Calculated properties

Within r²SCAN, AuCuIn$_2$ intermetallic (space group No. 164) is found to have a V/N of 20 Å3/atom.
SrMn$_2$P$_2$ (strontium manganese phosphide) (space group No. 164) was studied in r2SCAN+rVV10, where its effective hole mass m$_h$* along the direction of largest mass equals 1.71 m0, its energy separation between the highest and second-highest valence bands at the VBM k-point equals 0.00 eV, its smallest splitting between the lowest and next conduction bands near the conduction band minimum equals 1.07 eV and its smallest energy separation to the next band among states near the valence band maximum equals 0.00 eV.